Simulation summary

YScIr2 (P4/mmm), (001) surface, ending in half a plane of Y over Ir; DFT (r2SCAN); surface energy: 1.85 J/m2
orthorhombic Zr6Sb2As (Amm2, No. 38); DFT (r2SCAN); quadrupole coupling size (As): 46.8 MHz; highest NQR line (As): 23.4 MHz
monoclinic Cd3ZnSe3Te (Cm, No. 8), +1.5% [100] uniaxial strain; DD-RSH-CAM; calculated band gap: 1.67 eV
Ti3TaGa2C2 (P3m1); DFT (r2SCAN); elastic constant (C11): 337 GPa; elastic constant (C12): 76.4 GPa; elastic constant (C13): 94.5 GPa; elastic constant (C33): 291 GPa; elastic constant (C44): 125 GPa; elastic constant (C14): -4.0 GPa